r²SCAN+rVV10 predicts that a-SiO2-La2O3-Al2O3 (23.8 mol% La2O3 and 8.6 mol% Al2O3, balance SiO2) (remark: a learned potential made the glass) has a vibrational entropy (300 K) of 2.19 k_B per atom and a zero-point energy of 84.9 meV per atom.

PBEsol+DMFT predicts that Lu2RuNi3 in R-3m has an electronic specific heat coefficient of 17.502 mJ/(mol K²).

r2SCAN meta-GGA predicts that MgIn2Ga6 in P6/mmm has an energy above the hull (EAH) of 107 meV per atom, a cohesion energy of 2.56 eV/atom, a total density of states (TDOS) at EF of 0.33 per eV per atom, a bare electronic specific heat coefficient γ of 7.02 mJ/(mol K²) and a D_calc of 5.79 g cm⁻³.

r2SCAN meta-GGA gives BiPdF6 in Fm-3m an energy above the hull (EAH) of 95 meV per atom, a cohesion energy of 3.41 eV/atom, a total density of states (TDOS) at EF of 0.21 per eV per atom, a bare electronic specific heat coefficient γ of 4.00 mJ/(mol K²), a D_calc of 4.65 g cm⁻³ and an E_form (SOC) of -1.880 eV/atom.

r2SCAN meta-GGA predicts that V6CrMn in Amm2 has an energy above the hull (EAH) of 30 meV per atom, a cohesion energy of 4.37 eV/atom, a total density of states (TDOS) at EF of 0.87 per eV per atom, a bare electronic specific heat coefficient γ of 16.48 mJ/(mol K²) and a D_calc of 6.61 g cm⁻³.

r2SCAN meta-GGA predicts that YMo2SiC in Cmcm has an energy above the hull (EAH) of 23 meV per atom, a cohesion energy of 6.02 eV/atom, a total density of states (TDOS) at EF of 0.44 per eV per atom, a bare electronic specific heat coefficient γ of 5.20 mJ/(mol K²) and a D_calc of 6.61 g cm⁻³.

r2SCAN meta-GGA predicts that CoPt5Bi in P4/mmm has an energy above the hull (EAH) of 67 meV per atom, a cohesion energy of 5.15 eV/atom, a total density of states (TDOS) at EF of 0.60 per eV per atom, a bare electronic specific heat coefficient γ of 9.87 mJ/(mol K²), a D_calc of 17.06 g cm⁻³ and an E_form (SOC) of -0.036 eV/atom.

r2SCAN meta-GGA predicts that SrMgSi in Pnma has a vib. entropy (50 K) of 8.4 J/(mol K), a vib. entropy (100 K) of 30.0 J/(mol K), a vib. entropy (200 K) of 68.7 J/(mol K), a vib. entropy (298 K) of 95.7 J/(mol K), a vib. entropy (600 K) of 146.1 J/(mol K) and a vib. entropy (1000 K) of 183.9 J/(mol K).

r²SCAN+rVV10 predicts that FeTaTe2 in P21/c has an energy above the hull (EAH) of 48 meV per atom, a cohesion energy of 4.84 eV/atom, a total density of states (TDOS) at EF of 0.21 per eV per atom, a bare electronic specific heat coefficient γ of 2.04 mJ/(mol K²), a D_calc of 8.68 g cm⁻³ and an E_form (SOC) of -0.268 eV/atom.

DFT (PBEsol) predicts that Ge3Si in R3m has a third-law entropy at 298.15 K of 114.40 J/(mol K).

r2SCAN meta-GGA gives ScAg3In in Cmcm an energy above the hull (EAH) of 33 meV per atom, a cohesion energy of 3.24 eV/atom, a total density of states (TDOS) at EF of 0.27 per eV per atom, a bare electronic specific heat coefficient γ of 3.15 mJ/(mol K²) and a D_calc of 8.57 g cm⁻³.

r2SCAN meta-GGA gives Y2Ge in P-62m an energy above the hull (EAH) of 38 meV per atom, a cohesion energy of 4.83 eV/atom, a total density of states (TDOS) at EF of 0.32 per eV per atom, a bare electronic specific heat coefficient γ of 2.28 mJ/(mol K²) and a D_calc of 5.36 g cm⁻³.

r2SCAN meta-GGA gives Ba2Pd5Cu5 in Pmmm an energy above the hull (EAH) of 73 meV per atom, a cohesion energy of 3.96 eV/atom, a total density of states (TDOS) at EF of 0.27 per eV per atom, a bare electronic specific heat coefficient γ of 7.6 mJ/(mol K²) and a D_calc of 8.70 g cm⁻³.

r2SCAN meta-GGA predicts that NiPdO2 in I4122 has a mean linear expansion coefficient α at 300 K of 5.140 ppm/°C, a Grüneisen coefficient at a temperature of 300 K of 1.029, a Cp at 300 K of 75.72 J/(mol K) and a third-law entropy at 298.15 K of 73.12 J/(mol K).

r2SCAN meta-GGA gives Mg2IrGe2 in C2/m an energy above the hull (EAH) of 27 meV per atom, a cohesion energy of 4.06 eV/atom, a total density of states (TDOS) at EF of 0.28 per eV per atom, a bare electronic specific heat coefficient γ of 3.35 mJ/(mol K²), a D_calc of 7.16 g cm⁻³ and an E_form (SOC) of -0.388 eV/atom.

PBEsol+DMFT predicts that the (110) surface of TiAu2Cu in P4/mmm (4.2 Å film) has an electronic specific heat coefficient of 23.844 mJ/(mol K²).

PBEsol+DMFT predicts that LaRuNiP2 in I-4m2 has an electronic specific heat coefficient of 14.920 mJ/(mol K²).

r2SCAN meta-GGA predicts that CrTiVSe4 in Cm has a heat capacity at 50 K and constant volume of 41.3 J/(mol K), a heat capacity at 100 K and constant volume of 104.3 J/(mol K), a heat capacity at 200 K and constant volume of 150.5 J/(mol K), a heat capacity at 298 K and constant volume of 163.1 J/(mol K), a heat capacity at 600 K and constant volume of 171.5 J/(mol K) and a heat capacity at 1000 K and constant volume of 173.6 J/(mol K).

r2SCAN meta-GGA predicts that Ti6RhGa in Amm2 has an energy above the hull (EAH) of 78 meV per atom, a cohesion energy of 4.89 eV/atom, a total density of states (TDOS) at EF of 0.71 per eV per atom, a bare electronic specific heat coefficient γ of 13.44 mJ/(mol K²) and a D_calc of 5.87 g cm⁻³.

PBEsol+DMFT predicts that TiFeSi in Pnma has an electronic specific heat coefficient of 2.919 mJ/(mol K²).

r2SCAN meta-GGA gives Sc6Ir5Cu in Immm an energy above the hull (EAH) of 0.0 meV per atom, a cohesion energy of 6.30 eV/atom, a total density of states (TDOS) at EF of 0.39 per eV per atom, a bare electronic specific heat coefficient γ of 10.9 mJ/(mol K²), a D_calc of 10.78 g cm⁻³ and an E_form (SOC) of -0.979 eV/atom.

r²SCAN, quasi-harmonic to first order, at constant pressure, with the electrons' part, if any predicts that BaTb2MgO5 in Pnma has a heat capacity at constant pressure at 300 K (r2SCAN) of 188.1 J/(mol K).

r²SCAN+rVV10 predicts that KTa2Te4 in C2/m has an energy above the hull (EAH) of 5 meV per atom, a cohesion energy of 4.56 eV/atom, a total density of states (TDOS) at EF of 0.48 per eV per atom, a bare electronic specific heat coefficient γ of 7.91 mJ/(mol K²), a D_calc of 7.33 g cm⁻³ and an E_form (SOC) of -0.612 eV/atom.

r2SCAN meta-GGA predicts that CoPdPt3 in C2/m has an energy above the hull (EAH) of 33 meV per atom, a cohesion energy of 5.26 eV/atom, a total density of states (TDOS) at EF of 0.98 per eV per atom, a bare electronic specific heat coefficient γ of 11.55 mJ/(mol K²), a D_calc of 17.09 g cm⁻³ and an E_form (SOC) of -0.080 eV/atom.

r2SCAN meta-GGA gives IrZnGe2 in Cmcm an energy above the hull (EAH) of 45 meV per atom, a cohesion energy of 4.28 eV/atom, a total density of states (TDOS) at EF of 0.31 per eV per atom, a bare electronic specific heat coefficient γ of 2.96 mJ/(mol K²), a D_calc of 10.44 g cm⁻³ and an E_form (SOC) of -0.184 eV/atom.

r2SCAN meta-GGA predicts that Gd4PdCd in F-43m has an energy above the hull (EAH) of 7 meV per atom, a cohesion energy of 3.96 eV/atom, a total density of states (TDOS) at EF of 0.77 per eV per atom, a bare electronic specific heat coefficient γ of 10.92 mJ/(mol K²) and a D_calc of 8.50 g cm⁻³.

r²SCAN+rVV10 predicts that Yb8Ge3Sb5 in I4/mmm has an energy above the hull (EAH) of 5 meV per atom, a cohesion energy of 3.84 eV/atom, a total density of states (TDOS) at EF of 1.64 per eV per atom, a bare electronic specific heat coefficient γ of 61.8 mJ/(mol K²) and a D_calc of 8.71 g cm⁻³.

r2SCAN meta-GGA gives Mo2OsB2 in Pnnm an energy above the hull (EAH) of 50 meV per atom, a cohesion energy of 6.72 eV/atom, a total density of states (TDOS) at EF of 0.56 per eV per atom, a bare electronic specific heat coefficient γ of 6.65 mJ/(mol K²), a D_calc of 12.09 g cm⁻³ and an E_form (SOC) of -0.366 eV/atom.

r2SCAN meta-GGA gives BaMgPdAl in R3m an energy above the hull (EAH) of 101 meV per atom, a cohesion energy of 3.30 eV/atom, a total density of states (TDOS) at EF of 0.68 per eV per atom, a bare electronic specific heat coefficient γ of 6.44 mJ/(mol K²) and a D_calc of 4.48 g cm⁻³.

r²SCAN, quasi-harmonic to first order, at constant pressure, with the electrons' part, if any predicts that Co2ZrAl in Fm-3m has a heat capacity at constant pressure at 300 K (r2SCAN) of 92.4 J/(mol K).

r2SCAN meta-GGA gives RhSnSbO6 in P42nm a vib. entropy (50 K) of 5.4 J/(mol K), a vib. entropy (100 K) of 29.7 J/(mol K), a vib. entropy (200 K) of 91.8 J/(mol K), a vib. entropy (298 K) of 149.4 J/(mol K), a vib. entropy (600 K) of 279.0 J/(mol K) and a vib. entropy (1000 K) of 387.0 J/(mol K).

r2SCAN meta-GGA gives CaAgZn in Ima2 an energy above the hull (EAH) of 3 meV per atom, a cohesion energy of 2.44 eV/atom, a total density of states (TDOS) at EF of 0.53 per eV per atom, a bare electronic specific heat coefficient γ of 3.75 mJ/(mol K²) and a D_calc of 5.43 g cm⁻³.